Tl5Rb2Br7 [Immm] was studied in r2SCAN+rVV10, where its total magnetic moment per formula unit equals 0.00 μB.
Within DFT (r2SCAN), WFe2Zn [Fm-3m] is found to have a total magnetic moment per formula unit of 0.00 μB.
AlZn2CuS4 [I-42m] was studied in hybrid DFT (HSE06), where its total magnetic moment per formula unit equals 0.00 μB.
lanthanum(III) fluoride [Pmmn] was studied in DFT (r2SCAN), where its total magnetic moment per formula unit equals 0.00 μB.
Within PBEsol+U, VLa2CdO6 [R-3] (remark: another spin order may be lower) is found to have a total magnetic moment per formula unit of 1.0 μB.
Al3ZnFeMn [I4/mmm] was studied in PBEsol+SOC (remark: another spin order may be lower), where its total magnetic moment per formula unit equals 1.55 μB.
W5Nb4Ta12NaTeSe [P4/nmm] was studied in DFT (r2SCAN), where its total magnetic moment per formula unit equals 0.00 μB.
Co3Mn [Pm-3m] was studied in DFT (PBEsol), where its total magnetic moment per formula unit equals 1.43 μB.